Simulation summary

Formula & Symmetry & System & Functional & Remark & Result & measured \\
\hline
Ta2CrRu & Fm-3m & - & MACE-MPA-0 (machine-learned potential) & - & mean atomic volume 15.4 Å3/atom & - \\
rhombohedral Bi$_{2}$Te$_{2}$Se(0001)/tetragonal WO$_{3}$(001) interface & - & - & r2SCAN+rVV10 & - & interfacial work of separation 0.21 J/m2; shortest nearest-neighbour distance across the interface 3.07 Å; interface dipole (ID) -1.15 eV & - \\
CaZn$_{3}$Si$_{2}$ & C2/m & - & DFT-r2SCAN & - & Ca-site V$_{zz}$ -0.55 ×10²¹ V/m²; Ca-site field-gradient asymmetry parameter 0.70; modulus of the calcium nuclear quadrupole coupling e²Qq/h 0.544 MHz; Ca NQR frequency ν$_{NQR}$ (highest line) 0.111 MHz & - \\
olivine-type Mg$_{2}$SnSe$_{4}$ & - & - & r2SCAN+rVV10 & - & energy spacing of the two uppermost valence bands 0.00 eV & - \\
RbAuO (110) surface & I4/mmm & Rb$_{2}$AuO$_{2}$-terminated, with 2 Au beneath & DFT-r2SCAN & - & surface formation energy 0.23 J/m2 & - \\
SrNiIn3 & I4mm & - & DFT-r2SCAN & - & shear modulus μ 23.5 GPa; tensile modulus 62.1 GPa; Poisson coefficient 0.32; ρ 6.69 g/cm³; inverse volume compressibility 57.1 GPa; elastic anisotropy (universal index) 0.70 & - \\
CsNaAl$_{2}$Br$_{8}$ & R-3 & - & r2SCAN+rVV10 & - & E$_{hull}$ 0.0 meV/atom; cohesive energy per atom 3.33 eV/atom; ρ 3.65 g/cm³ & - \\
Sc$_{4}$ZnAl$_{3}$ & R-3m & - & DFT-r2SCAN & - & K$_{0}$ 82 GPa & - \\
orthorhombic Cu$_{3}$Ge & - & - & PET-MAD-S 1.6 (machine-learned potential) & - & mean atomic volume 12.3 Å3/atom & - \\
Hg3Cu7 & C2/m & +3% uniaxial strain along [001] & DFT-PBEsol & - & mean atomic volume 14.2 Å3/atom & - \\
rock-salt RbI & - & - & r2SCAN+rVV10 and r2SCAN & - & frequency of the most intense IR-active phonon 82 cm^-1; intensity of the strongest infrared line 72.8 km/mol; summed IR intensity ΣI_IR 72.8 km/mol; ω$_{LO}$,max 107 cm^-1 & zone-centre LO phonon 103 cm⁻¹ (infrared reflectivity oscillator fit) \\
ScNbO$_{3}$ & R-3 & - & DFT-r2SCAN & the magnetic order is undecided & net magnetic moment μ 0.07 Bohr magnetons per atom & - \\
HfS & F-43m & - & MS1 & - & mean atomic volume 22.5 Å3/atom & - \\
Ca$_{8}$Bi$_{5}$P & I-4 & - & r2SCAN+rVV10 & - & ρ × λ (worst axis) 47.6 ×10⁻¹⁶ Ω m² & - \\
Ca$_{2}$CrAl$_{3}$ & P6$_{3}$/mmc & - & DFT-r2SCAN & - & electronic density of states at the Fermi level N(E$_{F}$) 0.42 per eV per atom & - \\
Sc$_{5}$Bi$_{2}$As$_{2}$ & Cmce & - & DFT-r2SCAN & - & Bi-site V$_{zz}$ -16.7 ×10²¹ V/m²; Bi-site field-gradient asymmetry parameter 0.74; modulus of the bismuth nuclear quadrupole coupling e²Qq/h 171 MHz; Bi NQR frequency ν$_{NQR}$ (highest line) 27.2 MHz; As-site V$_{zz}$ 2.03 ×10²¹ V/m²; As-site field-gradient asymmetry parameter 0.05 & - \\
MgY4In3 & - & (100) film, about 10 Å thick ({110} on the underlying cubic axes) & DFT-PBEsol & - & electronic density of states near the Fermi level (within about 0.2 eV) 0.854 states/eV per atom & - \\
FeNiGe$_{4}$ & I4/mcm & - & DFT-r2SCAN & - & bare conduction-electron plasma energy E$_{p}$ 2.92 eV; energy of the lowest plasmon mode 18.55 eV; solar energy absorption of an opaque layer 40 %; visible light transmittance of a 10 nm film 17 %; hyperbolic bandwidth 0.00 eV; absorptive part ε$_{2}$ of the interband dielectric function averaged from 800 to 2500 nm 49 & - \\
Al$_{2}$PAs & P-4m2 & at p = 8 GPa & DFT-PBEsol & - & frequency of the lowest Γ-point optical mode (negative values denote imaginary frequencies) 89.61 cm^-1 & - \\
YIrAl$_{2}$ & Cmcm & - & DFT-HSE06 & - & frequency of the lowest Γ-point optical mode (negative values denote imaginary frequencies) 100.5 cm^-1 & - \\
cubic Laves phase YbRh$_{2}$ & - & - & DFT-r2SCAN & - & R(450 nm) 57 %; R(550 nm) 69 %; R(633 nm) 74 %; R(650 nm) 74 % & - \\
TiPdPtGa & I-4m2 & - & DFT-r2SCAN & - & Ti 3d projected DOS at the Fermi level (states/eV per Ti atom) 0.51; Pd 4d projected DOS at the Fermi level (states/eV per Pd atom) 0.24; Pt 5d projected DOS at the Fermi level (states/eV per Pt atom) 0.19; Ga 4s projected DOS at the Fermi level (states/eV per Ga atom) 0.007; Ga 4p projected DOS at the Fermi level (states/eV per Ga atom) 0.19 & - \\
CrSn2F6 & P-1 & - & r2SCAN+U+rVV10 and HSE06 & - & ω$_{LO}$,max 557 cm^-1 & - \\
AlN & P42/mnm & Mg on Al's site & r2SCAN with HSE06 band edges & further charges may be stable & free-to-bound emission linewidth at 300 K (electron capture in charge state 0) 0.58 eV & - \\